Calculated properties

With HSE06, we obtain for Al incorporated on the Tl sublattice (Al_Tl) in PdTl2Br2Cl4 (space group I4/mmm) (1 in 8) (remark: doubtful: it includes the strain energy of another functional's geometry) a substitution energy E_sub of -0.87 eV.